Calculated properties

- Ca2Ni12Cu5 in R-3m: r2SCAN meta-GGA net moment 0.31 μB per atom
- K5Sr2O2 in P4/mmm: r2SCAN meta-GGA net moment 0.00 μB per atom
- CsBaAsS4 in Pnma: r²SCAN+rVV10 distance to the next valence band 0.00 eV
- YMn2Al5 in I4/mmm: r2SCAN meta-GGA energy of formation -0.35 eV per atom
- Zr5Sb3As in P63/mcm: r2SCAN meta-GGA electrons per atom (filled shells, Zr 4d) 3.3, band centre from the Fermi level (filled shells, Zr 4d) -2.52 eV, electrons per atom (filled shells, Sb 5s) 1.5, band centre from the Fermi level (filled shells, Sb 5s) -10.59 eV, electrons per atom (filled shells, Sb 5p) 3.5, band centre from the Fermi level (filled shells, Sb 5p) -4.00 eV
- K2PdH2F8 in P2_1/c: HSE06 hybrid DFT computed least direct gap 4.28 eV, computed band gap with spin-orbit coupling 4.22 eV
- RbPH2 in C2/c: r2SCAN meta-GGA nearest neighbours (P–H) 1.43 Å, nearest neighbours (Rb–H) 3.00 Å
- NaMg3Al6Si6O18(BO3)3(OH)4 in R3m: r2SCAN meta-GGA field gradient Vzz (Si) 1.60 ×10²¹ V/m², field gradient's asymmetry (Si) 0.87, field gradient Vzz (B) 2.84 ×10²¹ V/m², field gradient's asymmetry (B) 0.29, quadrupole coupling size (B) 2.79 MHz, highest NQR line (B) 1.41 MHz
- VAs in I4_1md: r2SCAN meta-GGA reflectance (450 nm) 43 %, reflectance (550 nm) 47 %, reflectance (633 nm) 50 %, reflectance (650 nm) 50 %
- HgPdP2O7 in C2/c: r2SCAN meta-GGA energy above hull 0.0 meV/atom, cohesive energy 4.52 eV/atom, density 5.22 g/cm³, formation energy with spin-orbit coupling -1.676 eV/atom
- C4H6AgN3 in Pna2_1: r²SCAN+rVV10 shifted to the HSE06 gap refractive index at long wavelengths 1.77, electronic permittivity 3.15, refractive index at 589 nm 1.80, birefringence at long wavelengths 0.078, birefringence at 589 nm 0.085, Abbe number 36
- Pd4CuGa in Cmmm: r2SCAN meta-GGA bulk modulus 175 GPa